Ge2S (Cmcm, no. 63) / optB86b-vdW / volume of the conventional unit cell (12 atoms) 279.7 Å³
TiMn6Al5 (Immm, no. 71) / r2SCAN meta-GGA / volume of the conventional unit cell 341.8 Å³ / number of atoms in the cell 24
Sc2CoAl4Si2 (I4/mmm, no. 139) / r2SCAN meta-GGA / volume of the conventional unit cell 295.4 Å³ / number of atoms in the cell 18 / volume per atom 16.41 Å³
Sc3GaN4 (Cmmm, no. 65) / PET-MAD-S 1.6+D3(BJ) (machine-learned potential) / volume of the conventional unit cell 172.1 Å³ / number of atoms in the cell 16
Hf3NbN2 (Amm2) / MACE-MPA-0 (machine-learned potential) / volume of the conventional unit cell (12 atoms) 181.1 Å³
cubic BaZrO3 (Pm-3m) / DFT (PBEsol) / volume of the conventional unit cell (Z = 1) 73.07 Å³ / volume per atom 14.61 Å³
Tl2AsF5 (Fmm2, no. 42) / vdW-DF-cx / volume of the conventional unit cell (32 atoms) 624.0 Å³
sodium phosphide (Pm-3m, no. 221) / HISS / volume of the conventional unit cell 164.5 Å³ / number of formula units Z 1 / volume per atom 41.14 Å³
BaPt2As (I-42d, no. 122) / DFT (PBEsol) / volume of the conventional unit cell 435.3 Å³ / number of formula units Z 4
V6GeSi (Pm-3) / DFT (PBEsol) / volume of the conventional unit cell 102.7 Å³ / number of formula units Z 1
gupeiite (triiron silicide) / PBE0 / volume of the conventional unit cell 194.9 Å³ / number of atoms in the cell 16
MgCdSnS3 (Cm, no. 8) / r2SCAN+D3(BJ)-ATM / volume of the conventional unit cell (12 atoms) 247.7 Å³
TeAsBr (P3m1, no. 156) / vdW-DF-cx / volume of the conventional unit cell 84.21 Å³ / number of formula units Z 1
CsLi3Ba4As3 (P-6m2, no. 187) / r2SCAN+rVV10 / volume of the conventional unit cell (11 atoms) 395.7 Å³
Gd10Os3Ru3Zn4 (R3) / PBE+U / volume of the conventional unit cell (hexagonal axes) 1369 Å³ / number of atoms in the cell 60
Ag3HfRh8 (P3m1, no. 156) / DFT (PBEsol) / volume of the conventional unit cell (12 atoms) 184.4 Å³
CuNiO2 (C2/m, no. 12) / DFT (PBEsol) (remark: doubtful: it relaxed to a cell whose proportions differ from the given one's by over 8%) / volume of the conventional unit cell (8 atoms) 81.18 Å³ / volume per atom 10.15 Å³
AuAlS2 (Cc, no. 9) / r2SCAN meta-GGA / volume of the conventional unit cell 349.0 Å³ / number of atoms in the cell 16
Ce2Ni3Si5 (Ibam, no. 72) / r2SCAN meta-GGA / volume of the conventional unit cell 624.8 Å³ / number of atoms in the cell 40
BaV2F6 (P-31m) / HSE06 hybrid DFT (remark: not the ground state) / volume of the conventional unit cell (Z = 1) 147.3 Å³
Zr3Mo (P4/nmm, no. 129) / HSE06 hybrid DFT / volume of the conventional unit cell 169.2 Å³ / number of formula units Z 2 / volume per atom 21.15 Å³
SrPd (R-3m, no. 166) / HSE06 hybrid DFT / volume of the conventional unit cell (hexagonal axes, Z = 6) 417.0 Å³
MnPd4 (I4/m, no. 87) / r2SCAN meta-GGA / volume of the conventional unit cell 149.0 Å³ / number of formula units Z 2
LiMgAsO4 (I-4, no. 82) / HSEsol / volume of the conventional unit cell (Z = 2) 180.5 Å³ / volume per atom 12.89 Å³